Formula; Space group; Theory; Average electronic permittivity ε_el
cubic NbInSrBaO6; F-43m; DFT (r2SCAN); 4.39
orthorhombic YVO8Se2; Aem2; DFT (r2SCAN); 4.65
rhombohedral Ge3As2Se6; R-3m; r2SCAN+rVV10 and r2SCAN; 40.58
pyrochlore Sn2Bi2O7; Fd-3m; DFT (r2SCAN); 5.39